{"compound": "TiSb2", "space_group": "C2/m", "method": "r2SCAN meta-GGA", "energy above the hull (EAH) [meV atom⁻¹]": 64, "E_coh [eV per atom]": 3.61, "Fermi-level density of states [per eV per atom]": 0.73, "γ_band [mJ/(mol K²)]": 5.13, "crystallographic density Dx [g/cc]": 7.06, "formation energy with SOC [eV per atom]": -0.352}
{"compound": "ZrMnC", "space_group": "P-62m", "method": "r2SCAN meta-GGA", "energy above the hull (EAH) [meV atom⁻¹]": 427, "E_coh [eV per atom]": 5.75, "Fermi-level density of states [per eV per atom]": 0.49, "γ_band [mJ/(mol K²)]": 3.45, "crystallographic density Dx [g/cc]": 7.14}
{"compound": "AlVMn2", "space_group": "P4/mmm, #123", "method": "r2SCAN meta-GGA", "energy above the hull (EAH) [meV atom⁻¹]": 22, "E_coh [eV per atom]": 4.02, "Fermi-level density of states [per eV per atom]": 0.26, "γ_band [mJ/(mol K²)]": 2.44, "crystallographic density Dx [g/cc]": 5.60}
{"compound": "V4CAs2", "space_group": "Pbam, #55", "method": "r2SCAN meta-GGA", "energy above the hull (EAH) [meV atom⁻¹]": 44, "E_coh [eV per atom]": 5.17, "Fermi-level density of states [per eV per atom]": 0.54, "γ_band [mJ/(mol K²)]": 8.96, "crystallographic density Dx [g/cc]": 6.65}
{"compound": "Ba12Cu5In", "space_group": "Immm", "method": "r2SCAN meta-GGA", "energy above the hull (EAH) [meV atom⁻¹]": 63, "E_coh [eV per atom]": 2.61, "Fermi-level density of states [per eV per atom]": 0.66, "γ_band [mJ/(mol K²)]": 27.9, "crystallographic density Dx [g/cc]": 4.66}
{"compound": "ZnCeAsO", "space_group": "P4/nmm, #129", "method": "r2SCAN meta-GGA", "energy above the hull (EAH) [meV atom⁻¹]": 0.0, "E_coh [eV per atom]": 4.82, "Fermi-level density of states [per eV per atom]": 0.07, "γ_band [mJ/(mol K²)]": 0.60, "crystallographic density Dx [g/cc]": 6.64}
{"compound": "Lu2CH2", "space_group": "P-3m1, #164", "method": "r2SCAN meta-GGA", "energy above the hull (EAH) [meV atom⁻¹]": 0.0, "E_coh [eV per atom]": 4.91, "Fermi-level density of states [per eV per atom]": 0.08, "γ_band [mJ/(mol K²)]": 0.95, "crystallographic density Dx [g/cc]": 9.69}
{"compound": "LaSeS", "space_group": "P4/nmm", "method": "r2SCAN meta-GGA", "energy above the hull (EAH) [meV atom⁻¹]": 32, "E_coh [eV per atom]": 5.21, "Fermi-level density of states [per eV per atom]": 0.15, "γ_band [mJ/(mol K²)]": 1.08, "crystallographic density Dx [g/cc]": 5.71}
{"compound": "CrPt6Cu", "space_group": "Fm-3m", "method": "r2SCAN meta-GGA", "energy above the hull (EAH) [meV atom⁻¹]": 19, "E_coh [eV per atom]": 5.41, "Fermi-level density of states [per eV per atom]": 1.05, "γ_band [mJ/(mol K²)]": 19.76, "crystallographic density Dx [g/cc]": 18.22, "formation energy with SOC [eV per atom]": -0.211}
{"compound": "Cu4YSi2", "space_group": "Cmmm, #65", "method": "r2SCAN meta-GGA", "energy above the hull (EAH) [meV atom⁻¹]": 35, "E_coh [eV per atom]": 4.56, "Fermi-level density of states [per eV per atom]": 0.27, "γ_band [mJ/(mol K²)]": 4.48, "crystallographic density Dx [g/cc]": 6.55}
{"compound": "GaRu5Zr2Si2", "space_group": "P4/mbm, #127", "method": "r2SCAN meta-GGA", "energy above the hull (EAH) [meV atom⁻¹]": 0.0, "E_coh [eV per atom]": 6.24, "Fermi-level density of states [per eV per atom]": 0.34, "γ_band [mJ/(mol K²)]": 8.0, "crystallographic density Dx [g/cc]": 9.01}
{"compound": "BaNi", "space_group": "R-3m", "method": "r2SCAN+rVV10", "energy above the hull (EAH) [meV atom⁻¹]": 39, "E_coh [eV per atom]": 3.53, "Fermi-level density of states [per eV per atom]": 0.67, "γ_band [mJ/(mol K²)]": 3.16, "crystallographic density Dx [g/cc]": 5.10}